crystal  symmetry  method  result
cubic lithium zirconium rhodium germanide (LiZrRhGe)  F-43m, no. 216  vdW-DF-C09  cell volume V (Z = 4) 239.8 Å³
SnSi2Ge3  P3m1  r2SCAN+rVV10  cell volume V 141.4 Å³; number of atoms in the cell 6; volume per atom 23.56 Å³
lonsdaleite (carbon)  -  GGA-PBE  cell volume V 22.85 Å³; number of atoms in the cell 4
orthorhombic barium nickel germanide (BaNiGe)  Cmce, no. 64  r2SCAN+rVV10  cell volume V (Z = 8) 593.9 Å³; volume per atom 24.75 Å³